{"compound": "GaCdAsS", "space_group": "R3m", "method": "r2SCAN+rVV10, averaged at 300 K", "average hole effective mass [mₑ]": 0.42}
{"compound": "Y2C3N6", "space_group": "R-3c", "method": "r2SCAN, averaged at 300 K, over all directions", "average hole effective mass [mₑ]": 2.92}
{"compound": "Rb2SiF6", "space_group": "Fm-3m", "method": "r2SCAN+rVV10, averaged at 300 K", "average hole effective mass [mₑ]": 16.62}